First-principles data

r²SCAN predicts that orthorhombic AgGa2Zn in Pmna, no. 53 has a reflectivity for light of wavelength 450 nm of 78 %, a reflectivity for light of wavelength 550 nm of 80 %, a reflectivity for light of wavelength 633 nm of 81 % and a reflectivity for light of wavelength 650 nm of 81 %.